Calculated properties

1. Y₆ZnIn₅ [Cmmm]: r2SCAN plasma frequency ωp 3.08 eV, square root of the mean-square Fermi velocity 4.53 ×10⁵ m/s, resistivity–mean free path product (ρλ) 26.9 ×10⁻¹⁶ Ω m², minimum plasma energy ħω_p 2.72 eV, max. plasma freq. 3.25 eV, ρλ product along the best axis 24.6 ×10⁻¹⁶ Ω m²
2. Ba₂AgIn₃ [Cm]: r2SCAN plasma frequency ωp 2.80 eV, square root of the mean-square Fermi velocity 3.90 ×10⁵ m/s, resistivity–mean free path product (ρλ) 28.8 ×10⁻¹⁶ Ω m², minimum plasma energy ħω_p 2.19 eV, max. plasma freq. 3.34 eV, ρλ product along the best axis 20.5 ×10⁻¹⁶ Ω m²
3. Nb₃Zn [Pm-3m]: r2SCAN plasma frequency ωp 6.32 eV, square root of the mean-square Fermi velocity 4.41 ×10⁵ m/s, resistivity–mean free path product (ρλ) 6.10 ×10⁻¹⁶ Ω m²
4. Sc₆GeTe₂Se₃ [C2/m]: r2SCAN plasma frequency ωp 3.04 eV, square root of the mean-square Fermi velocity 3.96 ×10⁵ m/s, resistivity–mean free path product (ρλ) 22.1 ×10⁻¹⁶ Ω m², minimum plasma energy ħω_p 2.87 eV, max. plasma freq. 3.35 eV, ρλ product along the best axis 19.0 ×10⁻¹⁶ Ω m²
5. LaIn₂Bi₃ [Cmmm]: r2SCAN+rVV10 plasma frequency ωp 3.19 eV, square root of the mean-square Fermi velocity 5.49 ×10⁵ m/s, resistivity–mean free path product (ρλ) 28.8 ×10⁻¹⁶ Ω m², minimum plasma energy ħω_p 2.69 eV, max. plasma freq. 3.53 eV, ρλ product along the best axis 23.8 ×10⁻¹⁶ Ω m²
6. MgVRh2 [Fm-3m]: r2SCAN plasma frequency ωp 2.39 eV, square root of the mean-square Fermi velocity 2.19 ×10⁵ m/s, resistivity–mean free path product (ρλ) 22.5 ×10⁻¹⁶ Ω m²
7. Zr3Co4Ga2 [C2/m]: r2SCAN plasma frequency ωp 2.28 eV, square root of the mean-square Fermi velocity 2.14 ×10⁵ m/s, resistivity–mean free path product (ρλ) 22.4 ×10⁻¹⁶ Ω m², minimum plasma energy ħω_p 1.61 eV, max. plasma freq. 2.79 eV, ρλ product along the best axis 15.7 ×10⁻¹⁶ Ω m²
8. Hf8Al [I4/mmm]: r2SCAN plasma frequency ωp 2.99 eV, square root of the mean-square Fermi velocity 3.00 ×10⁵ m/s, resistivity–mean free path product (ρλ) 18.0 ×10⁻¹⁶ Ω m², minimum plasma energy ħω_p 2.95 eV, max. plasma freq. 3.06 eV, ρλ product along the best axis 17.4 ×10⁻¹⁶ Ω m²
9. D022 VPt₃ [I4/mmm]: r2SCAN plasma frequency ωp 4.54 eV, square root of the mean-square Fermi velocity 3.93 ×10⁵ m/s, resistivity–mean free path product (ρλ) 10.2 ×10⁻¹⁶ Ω m², minimum plasma energy ħω_p 3.95 eV, max. plasma freq. 4.81 eV, ρλ product along the best axis 9.09 ×10⁻¹⁶ Ω m²
10. BaSr₂LaSe₄ [P2/m]: r2SCAN+rVV10 plasma frequency ωp 2.97 eV, square root of the mean-square Fermi velocity 6.03 ×10⁵ m/s, resistivity–mean free path product (ρλ) 33.8 ×10⁻¹⁶ Ω m², minimum plasma energy ħω_p 2.80 eV, max. plasma freq. 3.09 eV, ρλ product along the best axis 31.7 ×10⁻¹⁶ Ω m²
11. CaAuGe [Pnma]: r2SCAN plasma frequency ωp 2.74 eV, square root of the mean-square Fermi velocity 4.94 ×10⁵ m/s, resistivity–mean free path product (ρλ) 36.0 ×10⁻¹⁶ Ω m², minimum plasma energy ħω_p 1.55 eV, max. plasma freq. 3.50 eV, ρλ product along the best axis 21.9 ×10⁻¹⁶ Ω m²
12. Fe₂Bi₃ [R-3c]: r2SCAN plasma frequency ωp 2.72 eV, square root of the mean-square Fermi velocity 3.51 ×10⁵ m/s, resistivity–mean free path product (ρλ) 25.3 ×10⁻¹⁶ Ω m², minimum plasma energy ħω_p 2.63 eV, max. plasma freq. 2.89 eV, ρλ product along the best axis 22.2 ×10⁻¹⁶ Ω m²